When alpha-Sr3(PO4)2 (R-3m) is calculated with HSE06, on the structure from r2SCAN, of the electrons alone, at long wavelengths, the birefringence Δn calculated with HSE06 is 0.011 and the HSE06 refractive index is 1.697.
We ran HSE06, on the structure from r2SCAN+rVV10, of the electrons alone, at long wavelengths on orthorhombic PdS2 (Pbca) and found that its birefringence Δn calculated with HSE06 is 1.169 and its HSE06 refractive index is 3.113.
We ran HSE06, on the structure from r2SCAN+rVV10, of the electrons alone, at long wavelengths on SrGa2As2 (P2_1/c) and found that its birefringence Δn calculated with HSE06 is 0.421 and its HSE06 refractive index is 3.334.